Simulation summary

crystal; space group; case; functional; remark; result
AlMnV₄; P4/mmm, No. 123; -; r2SCAN; -; "unit-cell parameter a 2.971 Å; c 8.855 Å; ρ 6.069 g/cm^3; average nearest-neighbour interatomic distance 2.549 Å; closest atom–atom distance 2.529 Å"
1T-PtSe₂; P3̄m1, No. 164; neutral O interstitial, 27-atom supercell; r2SCAN+D3(BJ); -; N(E) within ~0.4 eV of EF 0.178 states/eV per atom
In₃BiSr₂O₈; R3m, No. 160; -; r2SCAN; signs depend on the cell's orientation; "ionic contribution to the clamped EO tensor element r33 -4.62 pm/V; ionic contribution to the clamped EO tensor element r13 -1.44 pm/V; ionic contribution to the clamped EO tensor element r22 -0.75 pm/V; ionic contribution to the clamped EO tensor element r51 -0.56 pm/V"
Sc5Mg4Zn; P4/mmm; -; r2SCAN; -; formation energy per atom -0.11 eV atom⁻¹
Ni₂CaTeO₆; R3, No. 146; -; r2SCAN+U; -; electron effective mass 0.48 m₀
ZnLaSi; P6̄m2, No. 187; -; RPA@r2SCAN; doubtful: it includes the strain energy of another functional's geometry; formation energy per atom -0.65 eV atom⁻¹
BiRbSiS₄; P2₁/c, No. 14; -; r2SCAN; -; electronic dielectric permittivity εel (r2SCAN meta-GGA) 5.28
NiAg₃F₆; P2₁/c, No. 14; -; r2SCAN+U and HSE06; -; maximum polar-mode LO frequency ωLO 497 cm^-1
TiPt2Cu; I4/mmm; -; r2SCAN; -; "magnitude of the Cu quadrupole coupling constant 16.5 MHz; highest Cu NQR frequency 8.23 MHz"
filled beta-cristobalite-type CsTaN2; Fd-3m; -; optB88-vdW; -; lowest q = 0 optical phonon frequency ν_opt (minus sign if imaginary) -104.9 cm^-1
Sn₆Fe₆Sc; P6/mmm, No. 191; -; r2SCAN; -; absolute local spin moment on Fe including SOC 2.69 μB
Hf₀.₇₄Mg₀.₁₉Al₀.₀₇O₁.₇₇₅ glass; -; -; r2SCAN+rVV10; a learned potential made the glass; "mean Born effective charge of aluminum 3.05 e; mean Born effective charge of hafnium 4.89 e; mean Born effective charge of magnesium 2.17 e; mean Born effective charge of oxygen -2.39 e"